Computed values

Within r²SCAN+rVV10, FrBiO2 (C2/c) is found to have a distance to the convex hull of 0.0 meV per atom, a density of 7.78 g cm⁻³ and an E_form (SOC) of -1.378 eV per atom.